Calculated properties

CsNaZn₃O₄ in Cm by r²SCAN => hull distance 20 meV atom⁻¹, cohesive energy Ec 3.49 eV atom⁻¹, density ρ 5.41 g/cm3
Ba8Ag2In in C2/m by r²SCAN => hull distance 83 meV atom⁻¹, cohesive energy Ec 2.36 eV atom⁻¹, density ρ 4.63 g/cm3